Computed values

When trigonal CsNO3 [P3_1, #144] is calculated with r²SCAN, the upper-bound estimate of the polarization reversal barrier Eb is 534 meV per atom, the polar well depth ΔE per atom (upper bound) is 154 meV per atom, the upper limit on the intrinsic ferroelectric switching field Esw is 1107 MV/cm and the E_nonpolar − E_polar is 534 meV per atom.
When monoclinic Sc6C2OS3 [C2/m, #12] is calculated with r²SCAN, the S 3p orbital occupancy per atom is 4.8 and the occupied S 3p band center relative to the Fermi level is -5.04 eV.
We ran r²SCAN on Li3Ca2IrO6 [C2/m] and found that its distance between the nearest lithium and oxygen atoms is 1.97 angstrom, its distance between the nearest iridium and oxygen atoms is 1.99 angstrom and its distance between the nearest calcium and oxygen atoms is 2.31 angstrom.
We ran PBEsol+DMFT on rhombohedral HfNbC2 [R-3m, #166] (+2% (11-20) biaxial strain) and found that its largest paramagnetic-state d-shell local moment at long times is 0.086 μB, its max. instantaneous d moment is 1.647 μB and its ratio of the quasiparticle effective mass to the band mass is 1.040.
When the YSb (100)/CsAgO (110) interface is calculated with r2SCAN+rVV10, the shortest distance across the interface is 2.14 angstrom and the dipole-induced potential shift at the interface is 2.57 eV.
When tetragonal Zr4PtGa [I422, #97] is calculated with r²SCAN, the C11 is 174 GPa, the C12 is 109 GPa, the C13 is 106 GPa, the C33 is 162 GPa, the C44 is 44.7 GPa and the C66 is 5.2 GPa.
We ran r2SCAN+U and HSE06 on Ca6Ni5O15 [P21] and found that its wavenumber of the most intense infrared band is 480 1/cm, its infrared intensity IIR of the strongest IR-active phonon is 1592 km/mol, its total infrared intensity is 15962 km/mol and its highest LO frequency of the IR-active modes is 686 1/cm.
We ran r²SCAN on tetragonal La2Au3GaAl4 [P-4m2, #115] and found that its superconducting transition temperature for μ* = 0.10 is 0.28 K and its superconducting transition temperature for μ* = 0.16 is 0.00 K.
We ran HSE06 with spin–orbit coupling on n-type carriers in monoclinic ZnC2O4N4H6 [Pc, #7] and found that its max. power factor/τ (T = 300 K) is 7.7 ×10¹⁰ W/(m K² s), its max. power factor/τ (T = 600 K) is 15 ×10¹⁰ W/(m K² s) and its max. power factor/τ (T = 900 K) is 18 ×10¹⁰ W/(m K² s).
We ran HISS on Mo3WSSe7 [Pm] and found that its computed E_gap is 1.39 eV.
We ran r²SCAN on tetragonal Sc2MgRu [P4/mmm, #123] and found that its N(EF) is 0.41 per eV per atom.
We ran r²SCAN on tetragonal SrRh2F11 [I4/mcm, #140] and found that its opposite-spin valence band edge below the VBM is 0.40 eV and its conduction band edge splitting ΔEc between spin channels is 1.77 eV.